With BEEF-vdW, we obtain for K2NiF4-type O4RuSr2 a bulk modulus K of 123 GPa.